DFT results

| compound | symmetry | theory | result |
|---|---|---|---|
| Ni5Ir3 | P4/mmm | r²SCAN | Fermi-level density of states 1.21 per eV per atom |
| CuNiHfO4 | P4122 | r²SCAN+U | largest site-resolved magnetic moment 1.64 μB; net magnetization 0.00 T; FM stabilisation energy against the most favourable competing order -20 meV per magnetic atom |